{"formula": "CeZnF6", "sg": "R-3", "xc": "HSE06", "theoretical smallest direct band-gap energy E_g,dir [eV]": 4.54, "theoretical E_g (with SOC) [eV]": 4.40, "theoretical min. direct gap (incl. SOC) [eV]": 4.40}